DFT results

formula  symmetry  method  result
B2 TiTc  -  DFT-r2SCAN  rms displacement along one axis at 298 K (Ti) 0.068 Å; rms displacement along one axis at 298 K (Tc) 0.062 Å
β-lanthanum pentaborate  -  DFT-r2SCAN  rms displacement along one axis at 298 K (La) 0.071 Å; rms displacement along one axis at 298 K (B) 0.073 Å; rms displacement along one axis at 298 K (O) 0.083 Å
TlErTe2  R-3m  r2SCAN+rVV10  rms displacement along one axis at 298 K (Tl) 0.150 Å; rms displacement along one axis at 298 K (Er) 0.100 Å; rms displacement along one axis at 298 K (Te) 0.101 Å
MnInHfS3  Cmcm  DFT-r2SCAN  rms displacement along one axis at 298 K (Mn) 0.116 Å; rms displacement along one axis at 298 K (In) 0.180 Å; rms displacement along one axis at 298 K (Hf) 0.091 Å; rms displacement along one axis at 298 K (S) 0.095 Å